First-principles data

Ra$_2$ZnReO$_6$ (Fm$\bar{3}$m, No. 225) | r²SCAN | magnetic ordering (Curie) temperature: 227 K | molecular-field ordering temperature: 301 K | Curie–Weiss temperature: 301 K | bandwidth of the spin-wave dispersion: 225 meV
PtRhO$_4$ (P2/m, No. 10) | r²SCAN | magnetic ordering (Curie) temperature: 106 K | molecular-field ordering temperature: 192 K | Curie–Weiss temperature: 192 K | bandwidth of the spin-wave dispersion: 210 meV
TiNi4Pt (F-43m) | r²SCAN | magnetic ordering (Curie) temperature: 109 K | molecular-field ordering temperature: 178 K | Curie–Weiss temperature: 178 K | bandwidth of the spin-wave dispersion: 465 meV
VCr$_3$Al$_2$ (P4mm, No. 99) | r²SCAN | magnetic ordering (Curie) temperature: 1890 K | molecular-field ordering temperature: 3060 K | Curie–Weiss temperature: -2460 K | bandwidth of the spin-wave dispersion: 744 meV
LaMoF$_6$ (C2/m, No. 12) | r2SCAN+U | magnetic ordering (Curie) temperature: 1.4 K | molecular-field ordering temperature: 1.9 K | Curie–Weiss temperature: 1.9 K | bandwidth of the spin-wave dispersion: 0.61 meV | spin-wave stiffness: 1.3 meV Å² | A$_{exch}$: 0.01 pJ/m
CoCrTeO6 (P-31c) | r²SCAN | magnetic ordering (Curie) temperature: 299 K | molecular-field ordering temperature: 398 K | bandwidth of the spin-wave dispersion: 125 meV